Computed values

Compound; Symmetry; System; Method; Result
Tc₂VTi; Fm-3m, no. 225; (110) slab; the study of adsorption in HSE06+D4 (starting from r2SCAN's structures); "ΔE_H* (HSE06+D4) -1.25 eV; HSE06-D4 adsorption energy of OH -2.12 eV; HSE06+D4 adsorption energy difference ΔE_H* − ΔE_OH* 0.87 eV"
Cr₅B₃; I4/mcm, no. 140; (213) slab; the study of adsorption in HSE06+D4 (starting from r2SCAN's structures); ΔE_H* (HSE06+D4) -1.22 eV